formula & symmetry & case & functional & remark & result \\
\hline
Na2UGeO6 & P42/m & - & r2SCAN shifted to the HSE06 gap & - & refractive index at long wavelengths 1.78; electronic permittivity 3.18; refractive index at 589 nm 1.81; birefringence at long wavelengths 0.068; birefringence at 589 nm 0.066; Abbe number 36 \\
rhombohedral BaZnGe$_{2}$O$_{6}$ & R-3, No. 148 & in the SrZnGe$_{2}$O$_{6}$ lattice & PBEsol & - & elastic constant C13 73.71 GPa; elastic constant C33 247.8 GPa; elastic constant C44 29.46 GPa; Poisson's ratio (Hill average) 0.332; longitudinal speed of sound in a polycrystal 6.222 km/s; transverse speed of sound in a polycrystal 3.119 km/s \\
orthorhombic Y$_{6}$Pt$_{5}$Ag & Immm, No. 71 & - & r2SCAN & - & states at the Fermi level per eV per atom of its element (Y 4d) 0.63; states at the Fermi level per eV per atom of its element (Pt 5d) 0.22; states at the Fermi level per eV per atom of its element (Ag 4d) 0.068 \\
tetragonal ordered Hf$_{0.8}$Ti$_{0.2}$C & I4/m, No. 87 & - & r2SCAN & - & field gradient Vzz (Hf) 2.12 ×10²¹ V/m²; field gradient's asymmetry (Hf) 0.05; quadrupole coupling size (Hf) 173 MHz; highest NQR line (Hf) 37.0 MHz; field gradient Vzz (Ti) 1.34 ×10²¹ V/m²; field gradient's asymmetry (Ti) 0.00 \\
Tl2Rh2SnO6 & C2/m & - & r2SCAN & - & energy above hull 18 meV/atom; cohesive energy 4.31 eV/atom; density 8.39 g/cm³; formation energy with spin-orbit coupling -1.068 eV/atom \\
tetragonal CdIn$_{2}$GeP$_{4}$ & I-4, No. 82 & temperature: 300 & Boltzmann equation in PET-MAD, on a structure that the potential relaxed and DFT didn't & - & share of the lattice thermal conductivity that is tunnelling between modes at 300 K by the Boltzmann equation in a learned potential 0.23 %; share of the heat-carrying phonons' scattering that is by four-phonon collisions at 300 K by the Boltzmann equation in a learned potential 15.1 %; free path beyond which half of the heat is carried at 300 K by the Boltzmann equation in a learned potential 361.9 nm; lattice thermal conductivity along a at 300 K by the Boltzmann equation in a learned potential 20.22 W/(m K); lattice thermal conductivity along b at 300 K by the Boltzmann equation in a learned potential 20.22 W/(m K); lattice thermal conductivity along c at 300 K by the Boltzmann equation in a learned potential 17.48 W/(m K) \\
rhombohedral RbTmS$_{2}$ & R-3m, No. 166 & - & r2SCAN+rVV10 & - & rms displacement at 298 K (Rb, c) 0.106 Å; rms displacement at 298 K (Rb, perpendicular to c) 0.125 Å; rms displacement at 298 K (Tm, c) 0.090 Å; rms displacement at 298 K (Tm, perpendicular to c) 0.080 Å; rms displacement at 298 K (S, c) 0.090 Å; rms displacement at 298 K (S, perpendicular to c) 0.088 Å \\
Ba2CuGe2O7 & P-421m & - & r2SCAN & - & volume 16.4 Å³/atom \\
fcc Co(100)/tetragonal CuInS$_{2}$(103) stack & - & - & r2SCAN+rVV10 & - & shortest distance across 2.23 Å; interface dipole -0.785 eV \\
Mg2HgCdS4 & I-42m & Hg vacancy & HSE06 & further charges may be stable & transition level above valence band (+4/+2) 0.20 eV; transition level below conduction band (+4/+2) 2.39 eV; transition level above valence band (+2/0) 0.89 eV; transition level below conduction band (+2/0) 1.69 eV; transition level above valence band (0/-2) 1.23 eV; transition level below conduction band (0/-2) 1.35 eV \\
monoclinic HfV$_{3}$O$_{9}$ & Cc, No. 9 & - & r2SCAN+U & without LO-TO splitting & highest zone-center phonon 1026 cm-1 \\
orthorhombic Sc$_{4}$CoCu$_{2}$ & Cmmm, No. 65 & - & r2SCAN & - & plasma frequency 3.07 eV; rms Fermi velocity 3.74 ×10⁵ m/s; resistivity times mean free path 20.6 ×10⁻¹⁶ Ω m²; lowest plasma frequency 2.52 eV; highest plasma frequency 3.91 eV; resistivity times mean free path along best axis 14.7 ×10⁻¹⁶ Ω m² \\